According to DFT-PBEsol, Ir2RhPt [Pmm2] has a unit cell volume (4 atoms) of 56.54 Å³.
At the DFT-r2SCAN level, V6WRu [P4/mmm] shows a volume of the unit cell of 108.1 Å³ and a number of atoms in the cell of 8.